[rev-vdW-DF2] trigonal TiTeSe [No. 156]: barrier to sliding, at the harder gap if there are two = 1.58 meV/Å²